When RbLiCl₂ (C2/c, No. 15) is calculated with PBE0, the total spin moment is 0.00 μB/formula unit.

When Sr3TaO6 (P21/c) is calculated with DFT (r2SCAN), the total spin moment is 1.0 μB/formula unit.

We ran r2SCAN+rVV10 on Mo₂(OH)Cl₅ (Pm, No. 6) and found that its total spin moment is 4.00 μB/formula unit.

When CaIrO3 (Cmcm) is calculated with DFT-LDA, the total spin moment is 0.45 μB/formula unit.